Simulation summary

With TPSS, we obtain for cubic ZnPb3Te4 (P-43m, #215) a heat of formation of -0.18 eV/atom. With r2SCAN+rVV10 shifted to the HSE06 gap, we obtain for RaBiO2Br (Cmcm) an E_onset (direct absorption, α = 1/μm) of 4.55 eV, a calculated excess of the optical onset over the energy gap of 0.47 eV, an E_onset (direct absorption, α = 10/μm) of 4.93 eV, a direct absorption coefficient at 589 nm of 0.00 per μm and a theoretical maximum power conversion efficiency of a 0.5 μm thick solar cell from direct absorption of 0.0 %. With PBEsol, we obtain for rhombohedral HfCoNiSi3 (R3m, #160) (+0.5% biaxial strain in the (0001) plane) a minimum optical phonon frequency ω_min at the Γ point (imaginary modes negative) of 109.4 cm^-1. With r2SCAN, we obtain for orthorhombic Sc6Ru2Al (Immm, #71) an imaginary part of the interband dielectric function at 3 eV of 13 and an imaginary part of the interband dielectric function at 5 eV of 7.5.